First-principles data

formula, space group, case, method, result
FeLa₂CaO₆, "P1̄, no. 2", -, r2SCAN+U, K/G 2.77; P-wave velocity VP 5.85 km/s; shear-wave speed cs 2.89 km/s; Debye-averaged speed of sound 3.24 km/s; Debye temp. 412 K; theoretical minimum κL 1.2 W/m-K
Lu(SeO3)F, P21/m, "interstitial H, in the growth that favours it most", r2SCAN with HSE06 band edges, "defect formation energy ΔHD,q (q = +1, EF = EV) -1.37 eV; defect formation energy ΔHD,q (q = 0, EF = EV) 1.41 eV; defect formation energy ΔHD,q (q = -1, EF = EV) 4.57 eV"